DFT results

Y4Pt3Ga16 in P4/mmm by r2SCAN => unscreened Drude ħω_p 3.42 eV, minimum unscreened plasma energy over polarizations 2.18 eV, lowest plasmon energy 14.33 eV, −ε′/ε″ (633 nm) 0.05, solar absorptance of an opaque sample 39 %, luminous transmittance of a 10 nm thick film 16 %
scandium niobate (ScNbO4) in C2/c by PBEsol => lowest q = 0 optical phonon frequency ν_opt (minus sign if imaginary) 110.3 cm⁻¹, mean clamped-ion dielectric constant 5.691, mean long-wavelength refractive index 2.386
Mn2InCr3Se8 in R-3m, at 300 K by r2SCAN => cubic anharmonic force as a percentage of the harmonic force at classical thermal displacements 19, four-phonon percentage of the total scattering rate of heat-carrying phonons 5, coherences' conductivity κ_C as a percentage of total lattice thermal conductivity 2
Zr6MnSb2 in P-62m by r2SCAN => magnitude of C_Q(Sb) 29.5 MHz, highest ν_NQR(Sb) 8.86 MHz
Ta2GaC(0001) on GaF3(0001), lattice match 2 by r2SCAN+rVV10 with HSE06 band edges (remark: this method failed a lab check: a barrier's change between two metals on one substrate) => electron injection barrier 1.39 eV, hole injection barrier 6.37 eV
FeCo4Pt, (10-10)-oriented film, about 10 Å thick by r2SCAN => electron work function 4.32 eV
Mn5Rh6Ge in Immm by r2SCAN => electronic DOS at the Fermi energy 0.43 per eV per atom
amorphous Se37Ge29S22Sb12 by r2SCAN+rVV10 (remark: a learned potential made the glass) => density (d) 4.264 g/cc, modulus of elasticity 22.293 GPa, mean coordination number ⟨r⟩ 2.730, mean bond length ⟨d⟩ 2.422 angstrom, E_form -0.197 eV/atom
La2CuAu in P21/m by r2SCAN => electronic DOS at the Fermi energy 0.65 per eV per atom
CuO in P42/mmc, +1.5% biaxial strain in the (100) plane by PBEsol => lowest q = 0 optical phonon frequency ν_opt (minus sign if imaginary) 173.0 cm⁻¹
LaGdZn2Sb2O2 in P4mm by r2SCAN shifted to the HSE06 gap => ordinary refractive index at 589 nm 3.82, refractive index for 589 nm light polarised parallel to the c-axis 3.63
Sr2ZrO4 in Pbam, La on Sr's site by r2SCAN with HSE06 band edges (remark: further charges may be stable) => emission bandwidth at room temperature for hole capture by a center of charge 0 0.63 eV
Zr5Si2Te in I4/mcm by r2SCAN => elastic modulus c11 267 GPa, elastic modulus c12 64.2 GPa, elastic modulus c13 77.6 GPa, elastic modulus c33 210 GPa, elastic modulus c44 85.2 GPa, elastic modulus c66 82.7 GPa
SnGeO2 in P4/nmm, neutral hydrogen in an interstitial position (H(i)), 32-atom cell by rVV10 => calculated maximum bandgap in the neighbourhood of the Fermi energy 1.105 eV, calculated gap between the highest occupied and lowest unoccupied levels 0.000 eV
vysotskite (PdS) in P42/m, interstitial H by HSE06 => (+/0) defect level above the top of the valence band 0.83 eV, (+/0) defect level below the bottom of the conduction band 0.02 eV
Ca2MgCdS4 in P2/m, (10-1) surface by r2SCAN+rVV10 => γ_surf 0.58 J/m²
Al2CrS4 in P-1 by r2SCAN => single-axis rms displacement u_rms (Al, 298 K) 0.091 angstrom, single-axis rms displacement u_rms (Cr, 298 K) 0.139 angstrom, single-axis rms displacement u_rms (S, 298 K) 0.085 angstrom
Y3BiO7 in Cmcm by r2SCAN => lattice vibrational free energy at 50 K 59 meV per atom, lattice vibrational free energy at 100 K 57 meV per atom, lattice vibrational free energy at 200 K 47 meV per atom, lattice vibrational free energy at 298 K 29 meV per atom, lattice vibrational free energy at 600 K -65 meV per atom, lattice vibrational free energy at 1000 K -246 meV per atom
BaMg2AgZn in I4mm by SevenNet-l3i5 (machine-learned potential) => bulk modulus B 33 GPa
cadmium tetraphosphide (CdP4) in P2_1/c by r2SCAN + SOC (remark: The undoped crystal's own electrons and holes change the coefficient by 10 μV/K or more up to 10¹⁹ per cm³ at 900 K, and the second set's often at heavier doping and lower temperature too. Those values hang on the gap, and on giving electrons and holes the same relaxation time. r2SCAN usually makes a gap too narrow. HSE06 gives these bands a gap of 1.03 eV) => thermopower S at room temperature (undoped, direction of third-highest electrical conductivity) -510 μV K⁻¹, thermopower S at 600 K (undoped, direction of third-highest electrical conductivity) 214 μV K⁻¹, thermopower S at 900 K (undoped, direction of third-highest electrical conductivity) 135 μV K⁻¹
In3GaP3As in Pm, at 4 GPa by HSE06 => calculated minimum vertical band gap 1.505 eV
barium triselenide (BaSe3) in Cmcm by r2SCAN => cell length a 8.448 angstrom, b-axis lattice constant 10.81 angstrom, c-axis length 6.010 angstrom, theoretical density 4.527 g/cc, ⟨d_NN⟩ 2.596 angstrom, average distance between Ba and its 10 nearest neighbours 3.443 angstrom [experimental value: BaSe3 (BaS3 type, P-421m): density 5.52 g/cm³ (X-ray powder diffraction)]
GdMnSb2O8 in P2 by PBEsol => formation energy -1.90 eV/atom
Cs2KRuO4 in I-4 by r2SCAN => formation energy -1.42 eV/atom